{"compound": "CuAl2-type Mn2B", "method": "r²SCAN", "interband ε2 (3 eV)": 17, "interband ε2 (5 eV)": 13}
{"compound": "CeNi4Cd", "space_group": "F-43m", "method": "r²SCAN", "interband ε2 (0.5 eV)": 75, "interband ε2 (0.75 eV)": 53, "interband ε2 (1 eV)": 42, "interband ε2 (1.25 eV)": 52, "interband ε2 (1.5 eV)": 40, "interband ε2 (2 eV)": 27}
{"compound": "Mg2Ir2Zn3", "space_group": "C2/m", "method": "r²SCAN", "interband ε2 (3 eV)": 11, "interband ε2 (5 eV)": 11}
{"compound": "Tb5NiPb3", "space_group": "P63/mcm", "method": "r²SCAN", "interband ε2 (0.5 eV)": 52, "interband ε2 (0.75 eV)": 37, "interband ε2 (1 eV)": 23, "interband ε2 (1.25 eV)": 18, "interband ε2 (1.5 eV)": 19, "interband ε2 (2 eV)": 15}
{"compound": "Pd3Zn5", "space_group": "Fmmm", "method": "r²SCAN", "interband ε2 (3 eV)": 9.3, "interband ε2 (5 eV)": 6.9}
{"compound": "Ta2Ni9Ge", "space_group": "P4/mmm", "method": "r²SCAN", "interband ε2 (0.5 eV)": 21, "interband ε2 (0.75 eV)": 38, "interband ε2 (1 eV)": 41, "interband ε2 (1.25 eV)": 49, "interband ε2 (1.5 eV)": 55, "interband ε2 (2 eV)": 31}
{"compound": "Mg6RhIn2", "space_group": "P-62m", "method": "r²SCAN", "interband ε2 (0.5 eV)": 97, "interband ε2 (0.75 eV)": 70, "interband ε2 (1 eV)": 46, "interband ε2 (1.25 eV)": 25, "interband ε2 (1.5 eV)": 31, "interband ε2 (2 eV)": 23}
{"compound": "TaW", "space_group": "Cm", "method": "r²SCAN", "interband ε2 (0.5 eV)": 49, "interband ε2 (0.75 eV)": 35, "interband ε2 (1 eV)": 32, "interband ε2 (1.25 eV)": 25, "interband ε2 (1.5 eV)": 21, "interband ε2 (2 eV)": 21}
{"compound": "La2Pd4AuGe3", "space_group": "P-4m2", "method": "r²SCAN", "interband ε2 (3 eV)": 8.6, "interband ε2 (5 eV)": 7.2}
{"compound": "Y3Pd7Au2", "space_group": "R-3m", "method": "r²SCAN", "interband ε2 (0.5 eV)": 92, "interband ε2 (0.75 eV)": 61, "interband ε2 (1 eV)": 46, "interband ε2 (1.25 eV)": 37, "interband ε2 (1.5 eV)": 27, "interband ε2 (2 eV)": 20}
{"compound": "Mg3Pd12Ag", "space_group": "P4/mmm", "method": "r²SCAN", "interband ε2 (3 eV)": 9.7, "interband ε2 (5 eV)": 4.6}
{"compound": "La2Pt9Al", "space_group": "Cmmm", "method": "r²SCAN", "interband ε2 (0.5 eV)": 67, "interband ε2 (0.75 eV)": 49, "interband ε2 (1 eV)": 43, "interband ε2 (1.25 eV)": 39, "interband ε2 (1.5 eV)": 35, "interband ε2 (2 eV)": 27}
{"compound": "AgPdSe2", "space_group": "R3m", "method": "r²SCAN", "interband ε2 (0.5 eV)": 40, "interband ε2 (0.75 eV)": 36, "interband ε2 (1 eV)": 24, "interband ε2 (1.25 eV)": 15, "interband ε2 (1.5 eV)": 12, "interband ε2 (2 eV)": 13}
{"compound": "SrAu6Ge2", "space_group": "C2/m", "method": "r²SCAN", "interband ε2 (0.5 eV)": 68, "interband ε2 (0.75 eV)": 45, "interband ε2 (1 eV)": 34, "interband ε2 (1.25 eV)": 31, "interband ε2 (1.5 eV)": 24, "interband ε2 (2 eV)": 18}
{"compound": "MgZn2Ga2", "space_group": "I4/mmm", "method": "r²SCAN", "interband ε2 (0.5 eV)": 13, "interband ε2 (0.75 eV)": 14, "interband ε2 (1 eV)": 18, "interband ε2 (1.25 eV)": 13, "interband ε2 (1.5 eV)": 16, "interband ε2 (2 eV)": 37}
{"compound": "Ca2Mg5P3N2", "space_group": "I4/mmm", "method": "r²SCAN", "interband ε2 (3 eV)": 2.4, "interband ε2 (5 eV)": 8.7}
{"compound": "MnNi4Ga3", "space_group": "R-3m", "method": "r²SCAN", "interband ε2 (0.5 eV)": 80, "interband ε2 (0.75 eV)": 26, "interband ε2 (1 eV)": 16, "interband ε2 (1.25 eV)": 11, "interband ε2 (1.5 eV)": 12, "interband ε2 (2 eV)": 11}
{"compound": "NiAl", "space_group": "R-3", "method": "r²SCAN", "interband ε2 (0.5 eV)": 50, "interband ε2 (0.75 eV)": 53, "interband ε2 (1 eV)": 44, "interband ε2 (1.25 eV)": 31, "interband ε2 (1.5 eV)": 24, "interband ε2 (2 eV)": 15}
{"compound": "CuAgSb", "space_group": "F-43m", "method": "r²SCAN", "interband ε2 (3 eV)": 28, "interband ε2 (5 eV)": 5.2}
{"compound": "ZrRhSn", "space_group": "P-62c", "method": "r²SCAN", "interband ε2 (0.5 eV)": 20, "interband ε2 (0.75 eV)": 16, "interband ε2 (1 eV)": 29, "interband ε2 (1.25 eV)": 24, "interband ε2 (1.5 eV)": 23, "interband ε2 (2 eV)": 24}
{"compound": "Bi4Se2S", "space_group": "R-3m", "method": "r²SCAN+rVV10", "interband ε2 (3 eV)": 27, "interband ε2 (5 eV)": 4.9}
{"compound": "Ni6AsP", "space_group": "Amm2", "method": "r²SCAN", "interband ε2 (3 eV)": 12, "interband ε2 (5 eV)": 7.0}
{"compound": "TiPt4Zn3", "space_group": "Pmma", "method": "r²SCAN", "interband ε2 (3 eV)": 18, "interband ε2 (5 eV)": 8.2}
{"compound": "Ho4FeGa12", "space_group": "Im-3m", "method": "r²SCAN", "interband ε2 (0.5 eV)": 107, "interband ε2 (0.75 eV)": 57, "interband ε2 (1 eV)": 52, "interband ε2 (1.25 eV)": 42, "interband ε2 (1.5 eV)": 37, "interband ε2 (2 eV)": 26}